First-principles data

According to r²SCAN, AuCuBa4 in P2_1/c, No. 14 has a 5d-projected local density of states at the Fermi level per eV per barium atom of 0.91, a 3d-projected local density of states at the Fermi level per eV per copper atom of 0.029 and a 5d-projected local density of states at the Fermi level per eV per gold atom of 0.025.
At the r²SCAN level, BiMg16La2 in R3m, No. 160 shows a 5d-projected local density of states at the Fermi level per eV per lanthanum atom of 1.11, a 4f-projected local density of states at the Fermi level per eV per lanthanum atom of 0.13, a 6s-projected local density of states at the Fermi level per eV per bismuth atom of 0.032 and a 6p-projected local density of states at the Fermi level per eV per bismuth atom of 0.22.
According to r²SCAN, Lu2MgGe2 in P4/mbm has a 5d-projected local density of states at the Fermi level per eV per lutetium atom of 0.40, a 4f-projected local density of states at the Fermi level per eV per lutetium atom of 0.001, a 4s-projected local density of states at the Fermi level per eV per germanium atom of 0.004 and a 4p-projected local density of states at the Fermi level per eV per germanium atom of 0.13.
At the r²SCAN level, Al4Tc in Cm, No. 8 shows a 4d-projected local density of states at the Fermi level per eV per technetium atom of 0.81 and a 3p-projected local density of states at the Fermi level per eV per aluminum atom of 0.19.
At the r²SCAN level, Zr2TeSe2 in C2/c, No. 15 shows a 4d-projected local density of states at the Fermi level per eV per zirconium atom of 1.14, a 5s-projected local density of states at the Fermi level per eV per tellurium atom of 0.003, a 5p-projected local density of states at the Fermi level per eV per tellurium atom of 0.18 and a 4p-projected local density of states at the Fermi level per eV per selenium atom of 0.13.
At the r2SCAN+rVV10 level, Ca2Ge2Bi in P4/mbm, No. 127 shows a 3d-projected local density of states at the Fermi level per eV per calcium atom of 0.13, a 4s-projected local density of states at the Fermi level per eV per germanium atom of 0.021, a 4p-projected local density of states at the Fermi level per eV per germanium atom of 0.22, a 6s-projected local density of states at the Fermi level per eV per bismuth atom of 0.035 and a 6p-projected local density of states at the Fermi level per eV per bismuth atom of 0.17.
According to r²SCAN, InPdBa4 in P2_1/m, No. 11 has a 5d-projected local density of states at the Fermi level per eV per barium atom of 0.91, a 4d-projected local density of states at the Fermi level per eV per palladium atom of 0.11, a 5s-projected local density of states at the Fermi level per eV per indium atom of 0.045 and a 5p-projected local density of states at the Fermi level per eV per indium atom of 0.87.
At the r²SCAN level, Zn3RhZr4 in P4/mmm, No. 123 shows a 4d-projected local density of states at the Fermi level per eV per zirconium atom of 0.64, a 4d-projected local density of states at the Fermi level per eV per rhodium atom of 0.51 and a 3d-projected local density of states at the Fermi level per eV per zinc atom of 0.009.
According to r²SCAN, PdRhFe2 in P4/mmm, No. 123 has a 3d-projected local density of states at the Fermi level per eV per iron atom of 1.05, a 4d-projected local density of states at the Fermi level per eV per rhodium atom of 0.30 and a 4d-projected local density of states at the Fermi level per eV per palladium atom of 0.25.
At the r²SCAN level, Ta2BSb in P6_3/mmc, No. 194 shows a 5d-projected local density of states at the Fermi level per eV per tantalum atom of 0.33, a 2p-projected local density of states at the Fermi level per eV per boron atom of 0.10, a 5s-projected local density of states at the Fermi level per eV per antimony atom of 0.019 and a 5p-projected local density of states at the Fermi level per eV per antimony atom of 0.27.
At the r²SCAN level, Ni3BaS3 in P6_3/m, No. 176 shows a 5d-projected local density of states at the Fermi level per eV per barium atom of 0.088, a 3d-projected local density of states at the Fermi level per eV per nickel atom of 0.51 and a 3p-projected local density of states at the Fermi level per eV per sulfur atom of 0.21.
According to r²SCAN, Zn20Co2U in Fd-3m, No. 227 has a 6d-projected local density of states at the Fermi level per eV per uranium atom of 0.68, a 5f-projected local density of states at the Fermi level per eV per uranium atom of 1.69, a 3d-projected local density of states at the Fermi level per eV per cobalt atom of 0.70 and a 3d-projected local density of states at the Fermi level per eV per zinc atom of 0.006.
At the r²SCAN level, Sn2Al3PtSc3 in P-62m, No. 189 shows a 3d-projected local density of states at the Fermi level per eV per scandium atom of 0.91, a 5d-projected local density of states at the Fermi level per eV per platinum atom of 0.34, a 3p-projected local density of states at the Fermi level per eV per aluminum atom of 0.27, a 5s-projected local density of states at the Fermi level per eV per tin atom of 0.024 and a 5p-projected local density of states at the Fermi level per eV per tin atom of 0.16.
According to r²SCAN, Zn3Ni2Si in Fd-3m, No. 227 has a 3d-projected local density of states at the Fermi level per eV per nickel atom of 0.34, a 3d-projected local density of states at the Fermi level per eV per zinc atom of 0.008 and a 3p-projected local density of states at the Fermi level per eV per silicon atom of 0.37.
According to r²SCAN, Ga7Pd5Y in Imm2, No. 44 has a 4d-projected local density of states at the Fermi level per eV per yttrium atom of 0.67, a 4d-projected local density of states at the Fermi level per eV per palladium atom of 0.27, a 4s-projected local density of states at the Fermi level per eV per gallium atom of 0.043 and a 4p-projected local density of states at the Fermi level per eV per gallium atom of 0.25.
According to r²SCAN, GaCuSc in P-6m2, No. 187 has a 3d-projected local density of states at the Fermi level per eV per scandium atom of 0.76, a 3d-projected local density of states at the Fermi level per eV per copper atom of 0.099, a 4s-projected local density of states at the Fermi level per eV per gallium atom of 0.016 and a 4p-projected local density of states at the Fermi level per eV per gallium atom of 0.29.
According to r²SCAN, Zn2AuCu2PtTi2 in P-4m2, No. 115 has a 3d-projected local density of states at the Fermi level per eV per titanium atom of 1.67, a 5d-projected local density of states at the Fermi level per eV per platinum atom of 0.27, a 3d-projected local density of states at the Fermi level per eV per copper atom of 0.22, a 5d-projected local density of states at the Fermi level per eV per gold atom of 0.086 and a 3d-projected local density of states at the Fermi level per eV per zinc atom of 0.010.
At the r²SCAN level, Sn6Ir4Ba in I-42m, No. 121 shows a 5d-projected local density of states at the Fermi level per eV per barium atom of 0.16, a 5d-projected local density of states at the Fermi level per eV per iridium atom of 0.20, a 5s-projected local density of states at the Fermi level per eV per tin atom of 0.018 and a 5p-projected local density of states at the Fermi level per eV per tin atom of 0.18.
According to r²SCAN, Zr7Zn in Fm-3m has a 4d-projected local density of states at the Fermi level per eV per zirconium atom of 1.45 and a 3d-projected local density of states at the Fermi level per eV per zinc atom of 0.016.
According to r²SCAN, SnGa2ZnBa in Imm2, No. 44 has a 5d-projected local density of states at the Fermi level per eV per barium atom of 0.23, a 3d-projected local density of states at the Fermi level per eV per zinc atom of 0.006, a 4s-projected local density of states at the Fermi level per eV per gallium atom of 0.038, a 4p-projected local density of states at the Fermi level per eV per gallium atom of 0.27, a 5s-projected local density of states at the Fermi level per eV per tin atom of 0.064 and a 5p-projected local density of states at the Fermi level per eV per tin atom of 0.22.
According to r²SCAN, YSi3 in Cmcm has a 4d-projected local density of states at the Fermi level per eV per yttrium atom of 0.40 and a 3p-projected local density of states at the Fermi level per eV per silicon atom of 0.23.
According to r²SCAN, AgRh2Hf2 in P4/mbm, No. 127 has a 5d-projected local density of states at the Fermi level per eV per hafnium atom of 1.00, a 4d-projected local density of states at the Fermi level per eV per rhodium atom of 0.33 and a 4d-projected local density of states at the Fermi level per eV per silver atom of 0.041.
At the r²SCAN level, YFe2P2 in I4/mmm shows a 4d-projected local density of states at the Fermi level per eV per yttrium atom of 0.31, a 3d-projected local density of states at the Fermi level per eV per iron atom of 0.54 and a 3p-projected local density of states at the Fermi level per eV per phosphorus atom of 0.091.
At the r2SCAN+rVV10 level, La3GaI3 in I4132 shows a 5d-projected local density of states at the Fermi level per eV per lanthanum atom of 0.84, a 4f-projected local density of states at the Fermi level per eV per lanthanum atom of 0.060, a 4s-projected local density of states at the Fermi level per eV per gallium atom of 0.001, a 4p-projected local density of states at the Fermi level per eV per gallium atom of 0.21 and a 5p-projected local density of states at the Fermi level per eV per iodine atom of 0.035.